Within r2SCAN+rVV10, L21 Ru₂MnGa (remark: in its own antiferromagnetic order) is found to have a total spin moment of 0.00 μB/formula unit.
L12 PtNi3 [Pm-3m] was studied in r2SCAN, where its total magnetic moment equals 2.93 μB per formula unit.
LTB [P1̄] was studied in r2SCAN+rVV10, where its magnetic moment per formula unit equals 0.00 μB.
LuFe₂O₄ [C2/m] was studied in r2SCAN, where its net moment per formula unit equals 0.00 μB.
Within r2SCAN, Na₁₆Pt₇ZrH₁₆F₆₄ [C2/m] is found to have a net moment per formula unit of 0.00 μB.
Within r2SCAN+D4, dicalcium cuprate [Immm] (remark: in its own antiferromagnetic order) is found to have a net magnetic moment of 0.00 μB per formula unit.
Ba₃MgMn₆Cu₂As₆Te₂ [P3m1] was studied in r2SCAN, where its net moment per formula unit equals 0.00 μB.
YSnTe₃ [R3m] was studied in r2SCAN, where its magnetic moment per formula unit equals 0.00 μB.
Within r2SCAN, Sr₂CoReO₆ [I4/m] (remark: not the ground state; doubtful) is found to have a magnetic moment of 2.0 μB per formula unit.
ThGeSe₃ [P2₁/m] was studied in r2SCAN+D4, where its magnetic moment equals 0.00 μB/formula unit.
Within r2SCAN, Ba₇Bi₆InO₂₁ [R3̄] is found to have a total spin moment of 0.00 μB/formula unit.
Within PBE, EuOs4Sb12 [Im-3] is found to have a magnetic moment per formula unit of 6.10 μB.
Within r2SCAN, Mg47Zn6OsN36 [P-6] is found to have a net magnetic moment of 0.00 μB per formula unit.
NaPS₃ [C222₁] was studied in r2SCAN, where its net magnetic moment equals 0.00 μB/formula unit.
TlBi₂O₆ [P4₂/mnm] was studied in HSE06, where its total magnetic moment equals 0.00 μB/formula unit.
Sr₂UCu₂S₅ [C2/m] was studied in optPBE-vdW, where its total magnetic moment equals 2.0 μB per formula unit.
niobium(V) oxide [C2/c] was studied in r2SCAN+rVV10, where its magnetic moment equals 0.00 μB per formula unit.
VTeClBr [Imm2] was studied in rSCAN (remark: another spin order may be lower), where its magnetic moment per formula unit equals 1.84 μB.
Ba₇Sr₂Al₆O₁₈ [Pnnm] was studied in r2SCAN, where its net magnetic moment equals 0.00 μB/formula unit.
Within WC, NaLiCuF₆ [P3̄1c] (remark: another spin order may be lower) is found to have a total spin moment per formula unit of 1.00 μB.
CeRu₂Si₂ [I4/mmm] was studied in PBE0 (remark: in its own antiferromagnetic order), where its magnetic moment per formula unit equals 0.00 μB.
Ho₃GaO₆ [Cmc2₁] was studied in HSE06 (remark: 4f moments left out), where its magnetic moment equals 0.00 μB/formula unit.
HfSn₃O₅ [Pcca] was studied in r2SCAN+rVV10, where its total spin moment per formula unit equals 0.00 μB.
Cu₂Al₂Te₃Se [C2] was studied in r2SCAN+rVV10, where its magnetic moment per formula unit equals 0.00 μB.